LiMn2Al8 (P21/c), gap: HSE06, wavelength: 248, period: 100, width: 30, height: 150 / r2SCAN, with independent particles / film n at 248 nm 1.16 / k_film(248 nm) 3.06